First-principles data

RbNp$_{2}$SbS$_{8}$ (space group Cm, #8)
functional: r²SCAN+rVV10
mean Bader basin volume V$_{Bader}$ of Rb: 25.1 Å^3
mean Bader basin volume V$_{Bader}$ of Np: 18.5 Å^3
mean Bader basin volume V$_{Bader}$ of Sb: 25.7 Å^3
mean Bader basin volume V$_{Bader}$ of S: 27.2 Å^3

chromium(III) tantalate (CrTaO$_{4}$) (space group I4$_{1}$md, #109)
functional: DFT-r2SCAN
volume: 10.9 Å³ per atom